Simulation summary

At the phonons alone in PBEsol, at 300 K level, PtSr2 (#166) shows a mean free path of electrons at 300 K of 20.7 nm.

According to phonons alone in PBEsol, at 300 K, B2GaTi3 (#160) has a mean free path of electrons at 300 K of 3.0 nm.

According to phonons alone in PBEsol, at 300 K, CoPaRuSi2 (#119) has a mean free path of electrons at 300 K of 5.2 nm.

According to phonons alone in PBEsol, at 300 K, AlHfPt2 (#194) has a mean free path of electrons at 300 K of 8.2 nm.

At the phonons alone in PBEsol, at 300 K level, ThHS (P4/nmm) shows a mean free path of electrons at 300 K of 4.6 nm.

According to phonons alone in PBEsol, at 300 K, Ge4Ir4Sr3 (#217) has a mean free path of electrons at 300 K of 3.5 nm.

According to phonons alone in r2SCAN, at 300 K, KRh2P2 (I4/mmm) has a mean free path of electrons at 300 K of 12.7 nm.

According to phonons alone in PBEsol, at 300 K, CuLaPdSi2 (#119) has a mean free path of electrons at 300 K of 9.8 nm.

At the phonons alone in PBEsol, at 300 K level, AsNiZn (#216) shows a mean free path of electrons at 300 K of 7.5 nm.

According to phonons alone in PBEsol, at 300 K, Ir2Si2Sr (#139) has a mean free path of electrons at 300 K of 14.0 nm.

According to phonons alone in PBEsol, at 300 K, thorium disilicide (ThSi2) (#191) has a mean free path of electrons at 300 K of 10.1 nm.

At the phonons alone in PBEsol, at 300 K level, Sc2TcZn (#225) shows a mean free path of electrons at 300 K of 5.0 nm.

At the phonons alone in r2SCAN, at 300 K level, ZrSi2-type hafnium disilicide shows a mean free path of electrons at 300 K of 14.2 nm.

At the phonons alone in PBEsol, at 300 K level, MgZrRh2 (Fm-3m) shows a mean free path of electrons at 300 K of 24.5 nm.